Zr (P63/mmc, hcp) | lab-measured | Sommerfeld coefficient 2.97 mJ/(mol K²)
CeCu2Si2 (I4/mmm, ThCr2Si2 type, normal state, low temperature) | lab-measured | Sommerfeld coefficient 1000 mJ/(mol K²)
Cr (Im-3m, bcc) | lab-measured | Sommerfeld coefficient 1.42 mJ/(mol K²)
U(In0.4Sn0.6)3 (Pm-3m, Cu3Au type, approximate value, composition approximate) | lab-measured | Sommerfeld coefficient 500 mJ/(mol K²)
UNiAl (P-62m, ZrNiAl type, low-temperature C/T, lowest T or extrapolated to 0 K) | lab-measured | Sommerfeld coefficient 164.1 mJ/(mol K²)
Nb3Ge (Pm-3n, A15) | lab-measured | Sommerfeld coefficient 34 mJ/(mol K²)
Sr0.97Sm0.03B6 (cubic hexaboride, from excess specific heat over SrB6 at very low temperature) | lab-measured | Sommerfeld coefficient 45.01 mJ/(mol K²)
Li1.2Ti1.8O4 (insulating sample, Schottky term subtracted) | lab-measured | Sommerfeld coefficient 3.598 mJ/(mol K²)